First-principles data

crystal	symmetry	method	compression modulus [GPa]
Pd2 Y1	Fd-3m, #227	DFT (PBEsol)	138